First-principles data

Crystal, Space group, Theory, Result
Zn6B2C3O3, Pmm2, MACE-MPA-0 (machine-learned potential), volume of the conventional unit cell (14 atoms) 162.6 Å³
ThAl2As2Te2, P-3m1, HSE06+D3, cell volume 205.2 Å³; number of formula units Z 1; volume per atom 29.31 Å³